{"compound": "Bi2GeO5", "space_group": "Cmc21", "method": "r²SCAN", "gravimetric heat capacity at constant volume (298 K) [J/g·K]": 0.279}
{"compound": "Ni2NbBO6", "space_group": "#62", "method": "r2SCAN+U", "gravimetric heat capacity at constant volume (298 K) [J/g·K]": 0.536}
{"compound": "SrZr(BO3)2", "space_group": "#148", "method": "r²SCAN", "gravimetric heat capacity at constant volume (298 K) [J/g·K]": 0.547}
{"compound": "FeIn2TeSe3", "space_group": "P1", "method": "r2SCAN+rVV10", "gravimetric heat capacity at constant volume (298 K) [J/g·K]": 0.257}
{"compound": "ordered Mg0.5Cd0.5Te", "space_group": "#6", "method": "r2SCAN+rVV10", "gravimetric heat capacity at constant volume (298 K) [J/g·K]": 0.244}
{"compound": "Cr(SO4)F", "space_group": "#15", "method": "r2SCAN+U", "gravimetric heat capacity at constant volume (298 K) [J/g·K]": 0.680}
{"compound": "chalcopyrite GaAs0.5P0.5", "space_group": "#122", "method": "r²SCAN", "gravimetric heat capacity at constant volume (298 K) [J/g·K]": 0.366}
{"compound": "Ga2Te3 (gallium(III) telluride)", "space_group": "#9", "method": "r2SCAN+rVV10", "gravimetric heat capacity at constant volume (298 K) [J/g·K]": 0.230}